Calculated properties

1. ZrGa2Al (I-4m2): r²SCAN unit cell volume (Z = 2) 138.1 Å³, volume per atom 17.26 Å³
2. Pr2Ir3Al (R-3m): r²SCAN unit cell volume (hexagonal axes) 341.5 Å³, number of formula units Z 3
3. boron phosphide (P-6m2): GFN1-xTB (tight binding) (remark: doubtful: it relaxed to a cell whose proportions differ from the given one's by over 8%) cell volume V 22.02 Å³, number of atoms in the cell 2
4. LiBe4AlN4 (C2/m): r²SCAN unit cell volume (Z = 8) 561.6 Å³, volume per atom 7.020 Å³
5. AuIn4Sb (R-3m): r²SCAN conventional cell volume (hexagonal axes) 492.7 Å³, number of formula units Z 3
6. AuBe (Pm-3m): r²SCAN volume of the conventional unit cell 25.56 Å³, number of formula units Z 1
7. MgSnSeO6 (P312): r²SCAN conventional cell volume (Z = 1) 99.27 Å³
8. NbZrGe2Si8 (Amm2): MACE-MPA-0 (machine-learned potential) cell volume V 408.1 Å³, number of formula units Z 2